Within DFT-r2SCAN, Ru2Co3Ni2 [R3m] is found to have a unit cell volume (hexagonal axes) of 247.9 Å³ and a number of formula units Z of 3.